In4PSb3 [R3m]; r2SCAN; unit cell volume (hexagonal axes) 786.2 Å³; number of formula units Z 3
ordered Hf₀.₅Zr₀.₅SSe [P3̄m1, #164]; PET-OMat-S+D3(BJ) (machine-learned potential); unit cell volume 137.7 Å³; number of atoms in the cell 6